r2SCAN+rVV10 run on Ta2PdS5 (Cmcm) finished: DOS(EF) = 0.048 per eV per atom
Boltzmann equation in r2SCAN run on cubic Mg2MoO4 (Fd-3m, cubic), temperature: 300 finished: r2SCAN BTE mode-averaged phonon linewidth normalized by frequency at room temperature = 2.07 %, coherence fraction κC/(κP + κC) at room temperature from r2SCAN BTE calculations = 8.70 %
r2SCAN+rVV10 run on Ba6In2OF (Fm-3m) finished: DOS(EF) = 0.89 per eV per atom
DFT (r2SCAN) run on NiPd2As2 (Ibam) finished: absorption cross section per particle volume (C_abs/V) for a small sphere immersed in water, 400 to 700 nm = 14 μm²/μm³, absorption cross section per particle volume (C_abs/V) for a small sphere immersed in water, 700 to 1350 nm = 4.1 μm²/μm³
DFT (r2SCAN) run on rhombohedral PbSnSSe (R3m, rhombohedral), +1.6% biaxial strain in the (0001) plane (remark: without LO-TO splitting) finished: highest phonon wavenumber at q = 0 (without LO–TO splitting) = 223 cm^-1
DFT (r2SCAN) run on BaSi6N8 (Imm2) (remark: without LO-TO splitting) finished: highest phonon wavenumber at q = 0 (without LO–TO splitting) = 1138 cm^-1
hybrid DFT (HSE06) run on rhombohedral RbGaC2O6 (R-3, rhombohedral) finished: lowest zone-center optical phonon frequency (negative if imaginary) = 79.44 cm^-1
DFT (r2SCAN) run on triclinic Ru3Al2Si3 (P-1, triclinic) finished: convex hull distance ΔE_hull = 0.0 meV per atom, cohesive energy (E_coh) = 5.71 eV/atom, volumetric mass density = 6.58 g/cc
DFT (r2SCAN) run on tetragonal LaPdZnGe2 (I-4m2, tetragonal) finished: DOS(EF) = 0.24 per eV per atom
r2SCAN+rVV10 run on tetragonal YTe2 (P4/nmm, tetragonal) (remark: metallic, and in good metals electrons carry most of the heat) finished: electronic thermal conductivity at room temperature from the Wiedemann–Franz law (PBEsol+SOC) = 25 W m-1 K-1, B/G = 2.32, compressional wave velocity = 3.93 km s⁻¹, shear sound velocity = 2.06 km s⁻¹, average speed of sound = 2.30 km s⁻¹, Debye temperature TD = 223 K, amorphous limit of the lattice thermal conductivity = 0.47 W m-1 K-1
r2SCAN+rVV10 shifted to the HSE06 gap run on triclinic C7H15ClN2O4 (P1, triclinic) finished: threshold energy for direct absorption of 1 per micrometer = 7.20 eV, theoretical onset–gap separation (E_onset − E_gap) = 0.85 eV, threshold energy for direct absorption of 10 per micrometer = 8.83 eV, α_direct at λ = 589 nm = 0.00 per μm, limiting efficiency of a 0.5-micrometre-thick solar cell based on the direct absorption spectrum = 0.0 %
DFT (r2SCAN) run on orthorhombic Y3Ni4As4 (Immm, orthorhombic) finished: G = 66 GPa, modulus of elasticity = 169 GPa
the study of adsorption in HSE06+D4 (starting from r2SCAN+rVV10's structures) run on cubic ordered Mg0.75Cd0.25Te(100) (P-43m, cubic) finished: HSE06-D4 adsorption energy of CO = -0.41 eV
r2SCAN+DMFT at 600 K with U = 5.9 eV and a fixed double counting run on rhombohedral CrB2 (R-3m, rhombohedral), u: 5.9, double counting: fixed, bands: r2scan, kelvin: 600 finished: magnetic-ion share of the DMFT DOS at the gap edge where that share is smaller (0 if gapless or if a wide band sets the gap) = 0.00 %
hybrid DFT (HSE06) run on Na2CdSiSe4 (I-4), (100) surface, 16.7 Å film finished: valence band maximum below the vacuum level = 6.2 eV
PET-OMAD-S (machine-learned potential) run on Zn2InPN4 (I-4) finished: GH = 74.20 GPa, E_VRH = 194.3 GPa, elastic tensor component C11 = 230.7 GPa, elastic tensor component C12 = 126.7 GPa, elastic tensor component C13 = 142.4 GPa, elastic tensor component C33 = 245.7 GPa
DFT (r2SCAN) run on tetragonal ZnAl2S4 (I-4, tetragonal) finished: CB to CB+1 separation ΔE at the CBM k-point = 0.11 eV, closest approach in energy of the top valence band to the next lower band around the VBM = 0.00 eV, hole effective mass in the lightest direction = 1.89 mₑ, hole effective mass in the heaviest direction = 2.13 mₑ, magnitude of the exchange splitting of the valence band edge = 0.00 eV, vertical energy spacing from the valence band edge to the next band below = 0.31 eV
r2SCAN with HSE06 band edges run on orthorhombic SrAg2SiS4 (I222, orthorhombic), point defect N(S), in the growth that favours it most finished: formation energy (EF = Eg/2) = 1.99 eV
DFT (LDA) run on rhombohedral YInSTe (R3m, rhombohedral) finished: lowest zone-center optical phonon frequency (negative if imaginary) = 62.28 cm^-1
r2SCAN shifted to the HSE06 gap run on monoclinic CsGa(SeO4)2 (C2/m, monoclinic) finished: threshold energy for direct absorption of 1 per micrometer = 5.55 eV, theoretical onset–gap separation (E_onset − E_gap) = 0.47 eV, threshold energy for direct absorption of 10 per micrometer = 6.43 eV, α_direct at λ = 589 nm = 0.00 per μm, limiting efficiency of a 0.5-micrometre-thick solar cell based on the direct absorption spectrum = 0.0 %
r2SCAN+rVV10 and r2SCAN run on cubic Tl3NbSe4 (I-43m, cubic) finished: mean LO phonon frequency ωLO = 13 meV
DFT (r2SCAN) run on rhombohedral CaZrO3 (R3c, rhombohedral) finished: mean vibrational wavenumber of the Ca sublattice = 219 cm^-1, mean vibrational wavenumber of the Zr sublattice = 231 cm^-1, mean vibrational wavenumber of the O sublattice = 401 cm^-1
SevenNet-0 (machine-learned potential) run on monoclinic Mg2AgGaTe3Se (Cm, monoclinic) finished: GH = 12.18 GPa, E_VRH = 33.03 GPa, ν (Hill average) = 0.356, longitudinal acoustic velocity (polycrystalline average) = 3.450 km s⁻¹, transverse sound velocity vt of the polycrystalline aggregate = 1.631 km s⁻¹, θD from the mean sound velocity = 173.6 K
DFT (PBEsol) run on AuCuIn4 (P4/mmm), +1% biaxial strain in the (110) plane finished: V/N = 22 A^3/atom
r2SCAN+rVV10 run on monoclinic Rb2CeSnSe4 (P2/m, monoclinic) finished: dNN(Ce–Se) = 2.84 angstrom, dNN(Sn–Se) = 2.98 angstrom, dNN(Rb–Se) = 3.38 angstrom
DFT (r2SCAN) run on tetragonal Sr3Cd8Ge4(116) (I4/mmm, tetragonal), CdGe2 termination above Sr3Cd6 finished: WF = 3.9 eV
a model fitted to full electron-phonon transport (PBEsol, on bands fitted to HSE06's, with spin-orbit coupling) run on Be2Sn2As3P (C2) finished: optimal orientation-averaged n-type S²σ from a model fitted to full e-ph matrix elements = 20 μW/(cm K²)
r2SCAN+rVV10 run on In4Te3 (Pnnm), (100) surface, ending in In over In and InTe3 finished: surface energy per unit area = 0.5 J m⁻²
r2SCAN+SOC run on Zr2Pd2AlBi (I-42d), holes (remark: The undoped crystal's own electrons and holes change the coefficient by 10 μV/K or more up to 10¹⁹ per cm³ at 600 K and up to 10²⁰ at 900 K, and the second set's often at heavier doping and lower temperature too. Those values, of which some even have their sign reversed, hang on the gap, and on giving electrons and holes the same relaxation time. HSE06 gives these bands a gap of 0.68 eV) finished: thermoelectric power at 600 K and a carrier density of 1e+18 cm⁻³ = 106 μV K⁻¹, thermoelectric power at 600 K and a carrier density of 1e+19 cm⁻³ = 527 μV K⁻¹, thermoelectric power at 600 K and a carrier density of 1e+20 cm⁻³ = 351 μV K⁻¹, thermoelectric power at 600 K and a carrier density of 1e+21 cm⁻³ = 165 μV K⁻¹
DFT (r2SCAN) run on rhombohedral ZnSiF6 (R-3, rhombohedral) finished: mean on-site interatomic force constant (IFC) for Zn = 169 N/m, mean on-site interatomic force constant (IFC) for Si = 617 N/m, mean on-site interatomic force constant (IFC) for F = 190 N/m
DFT (PBEsol) run on rhombohedral ordered InP0.4As0.4Sb0.2 (R3m, rhombohedral) (remark: without LO-TO splitting) finished: highest phonon wavenumber at q = 0 (without LO–TO splitting) = 311 cm^-1
r2SCAN+U run on TiBO3 (C2/c), (111) surface, ending in O over TiBO, from the bulk band edges finished: valence band maximum below the vacuum level = 4.9 eV